1. MoGe (No. 198): HSE12 volume of the unit cell (Z = 4) 120.4 Å³, volume per atom 15.05 Å³
2. InGa3AlP5 (No. 160): PBEsol unit cell volume (hexagonal axes, 30 atoms) 635.7 Å³
3. Ti2PtAl (No. 139): PBEsol unit cell volume (8 atoms) 121.5 Å³
4. Al11O15N (No. 8): r2SCAN+rVV10 unit cell volume 493.6 Å³, number of atoms in the cell 54